Within DFT (r2SCAN), MgSr2BaSi2O8 [P-3m1] is found to have a mean phonon frequency (Ba) of 97 cm-1, a mean phonon frequency (Sr) of 140 cm-1, a mean phonon frequency (Mg) of 334 cm-1, a mean phonon frequency (Si) of 597 cm-1 and a mean phonon frequency (O) of 445 cm-1.
γ′-Ni3Al [Pm-3m] was studied in DFT (r2SCAN), where its mean phonon frequency (Ni) equals 208 cm-1 and its mean phonon frequency (Al) equals 299 cm-1.
Within r2SCAN+U, MnBa3Sb2O6 [P-3m1] is found to have a mean phonon frequency of 223 cm-1, a Debye temperature of the mean phonon frequency of 429 K, a widest phonon gap of 41 cm-1, a zero point energy of 41.5 meV/atom and an isochoric specific heat at 298 K of 0.329 J/(g K).
olivine-type Mn2SiS4 [Pnma] was studied in DFT (r2SCAN), where its mean phonon frequency (Mn) equals 135 cm-1, its mean phonon frequency (Si) equals 385 cm-1 and its mean phonon frequency (S) equals 250 cm-1.
Ga3In2La3O12 [Ia-3d] was studied in DFT (r2SCAN), where its mean phonon frequency (La) equals 139 cm-1, its mean phonon frequency (In) equals 176 cm-1, its mean phonon frequency (Ga) equals 246 cm-1 and its mean phonon frequency (O) equals 419 cm-1.
Within r2SCAN+rVV10, ordered Mg0.5Zn0.5Se [Pmn21] is found to have a mean phonon frequency (Mg) of 257 cm-1, a mean phonon frequency (Zn) of 143 cm-1 and a mean phonon frequency (Se) of 147 cm-1.
VYS3 [Pnma] was studied in DFT (r2SCAN), where its mean phonon frequency equals 213 cm-1, its Debye temperature of the mean phonon frequency equals 409 K, its widest phonon gap equals 0 cm-1, its zero point energy equals 39.7 meV/atom and its isochoric specific heat at 298 K equals 0.479 J/(g K).
ScNiTeO6 [P42nm] was studied in r2SCAN+U, where its mean phonon frequency (Ni) equals 273 cm-1, its mean phonon frequency (Sc) equals 277 cm-1, its mean phonon frequency (Te) equals 240 cm-1 and its mean phonon frequency (O) equals 453 cm-1.
rhodium(III) bromide [C2/m] was studied in r2SCAN+rVV10, where its mean phonon frequency (Rh) equals 197 cm-1 and its mean phonon frequency (Br) equals 138 cm-1.
Ba2LaAg5S6 [C2/m] was studied in DFT (r2SCAN), where its mean phonon frequency (Ag) equals 78 cm-1, its mean phonon frequency (Ba) equals 84 cm-1, its mean phonon frequency (La) equals 111 cm-1 and its mean phonon frequency (S) equals 209 cm-1.
Zr3Zn3N [Fd-3m] was studied in DFT (r2SCAN), where its mean phonon frequency (Zr) equals 167 cm-1, its mean phonon frequency (Zn) equals 154 cm-1 and its mean phonon frequency (N) equals 467 cm-1.
Within DFT (r2SCAN), ordered W0.875Mo0.125 [Im-3m] is found to have a mean phonon frequency (W) of 160 cm-1 and a mean phonon frequency (Mo) of 218 cm-1.
Within DFT (r2SCAN), YBS3 [P21/c] is found to have a mean phonon frequency (Y) of 132 cm-1, a mean phonon frequency (B) of 630 cm-1 and a mean phonon frequency (S) of 259 cm-1.
Within DFT (r2SCAN), WMgYNaO6 [P21] is found to have a mean phonon frequency (Na) of 192 cm-1, a mean phonon frequency (Y) of 185 cm-1, a mean phonon frequency (Mg) of 331 cm-1, a mean phonon frequency (W) of 198 cm-1 and a mean phonon frequency (O) of 451 cm-1.
Within DFT (r2SCAN), SrNb5O8 [P4/m] is found to have a mean phonon frequency (Sr) of 78 cm-1, a mean phonon frequency (Nb) of 230 cm-1 and a mean phonon frequency (O) of 427 cm-1.
Within DFT (r2SCAN), TaSr3NaO6 [R-3c] is found to have a mean phonon frequency (Na) of 227 cm-1, a mean phonon frequency (Sr) of 143 cm-1, a mean phonon frequency (Ta) of 178 cm-1 and a mean phonon frequency (O) of 383 cm-1.
CaAsP [C2] was studied in DFT (r2SCAN), where its mean phonon frequency (Ca) equals 167 cm-1, its mean phonon frequency (As) equals 155 cm-1 and its mean phonon frequency (P) equals 254 cm-1.
In2S3 [R-3c] was studied in DFT (r2SCAN), where its mean phonon frequency (In) equals 114 cm-1 and its mean phonon frequency (S) equals 239 cm-1.
Sn2SrAs2 [R-3m] was studied in r2SCAN+rVV10, where its mean phonon frequency (Sr) equals 111 cm-1, its mean phonon frequency (Sn) equals 98 cm-1 and its mean phonon frequency (As) equals 142 cm-1.
GaCr3TiSe8 [R3m] was studied in DFT (r2SCAN), where its mean phonon frequency (Ga) equals 171 cm-1, its mean phonon frequency (Cr) equals 220 cm-1, its mean phonon frequency (Ti) equals 235 cm-1 and its mean phonon frequency (Se) equals 156 cm-1.
Within DFT (r2SCAN), thallium formate [Pnna] is found to have a mean phonon frequency (Tl) of 49 cm-1, a mean phonon frequency (H) of 1579 cm-1, a mean phonon frequency (C) of 881 cm-1 and a mean phonon frequency (O) of 422 cm-1.
Within DFT (r2SCAN), Ca2NAt [R-3m] is found to have a mean phonon frequency (Ca) of 184 cm-1, a mean phonon frequency (N) of 318 cm-1 and a mean phonon frequency (At) of 68 cm-1.
Within r2SCAN+rVV10, InBiS2 [R3m] is found to have a mean phonon frequency (Bi) of 73 cm-1, a mean phonon frequency (In) of 59 cm-1 and a mean phonon frequency (S) of 179 cm-1.
ThRb2F6 [P-62m] was studied in DFT (r2SCAN), where its mean phonon frequency (Rb) equals 90 cm-1, its mean phonon frequency (Th) equals 131 cm-1 and its mean phonon frequency (F) equals 253 cm-1.
Within DFT (r2SCAN), AlB2-type yttrium diboride is found to have a mean phonon frequency (Y) of 187 cm-1 and a mean phonon frequency (B) of 513 cm-1.
Fe3Co [Cmmm] was studied in DFT (r2SCAN), where its mean phonon frequency (Fe) equals 234 cm-1 and its mean phonon frequency (Co) equals 230 cm-1.
C2H6AlBr3Te [Pbcm] was studied in r2SCAN+rVV10, where its mean phonon frequency (Al) equals 336 cm-1, its mean phonon frequency (C) equals 620 cm-1, its mean phonon frequency (H) equals 1597 cm-1, its mean phonon frequency (Te) equals 108 cm-1 and its mean phonon frequency (Br) equals 94 cm-1.
CaSrSi [Pnma] was studied in DFT (r2SCAN), where its mean phonon frequency (Sr) equals 93 cm-1, its mean phonon frequency (Ca) equals 166 cm-1 and its mean phonon frequency (Si) equals 197 cm-1.
Sr2BN2Cl [Pnma] was studied in DFT (r2SCAN), where its mean phonon frequency (Sr) equals 128 cm-1, its mean phonon frequency (B) equals 765 cm-1, its mean phonon frequency (N) equals 499 cm-1 and its mean phonon frequency (Cl) equals 148 cm-1.
C7H2NBr2Cl [P21/m] was studied in r2SCAN+rVV10, where its mean phonon frequency (C) equals 840 cm-1, its mean phonon frequency (H) equals 1648 cm-1, its mean phonon frequency (N) equals 523 cm-1, its mean phonon frequency (Br) equals 125 cm-1 and its mean phonon frequency (Cl) equals 212 cm-1.
CuIn2AsTe2 [I-4m2] was studied in r2SCAN+rVV10, where its mean phonon frequency equals 127 cm-1, its Debye temperature of the mean phonon frequency equals 244 K, its widest phonon gap equals 12 cm-1, its zero point energy equals 23.7 meV/atom and its isochoric specific heat at 298 K equals 0.231 J/(g K).
Within DFT (r2SCAN), Sn2Zn2As3N [C2] is found to have a mean phonon frequency of 197 cm-1, a Debye temperature of the mean phonon frequency of 377 K, a widest phonon gap of 202 cm-1, a zero point energy of 36.6 meV/atom and an isochoric specific heat at 298 K of 0.299 J/(g K).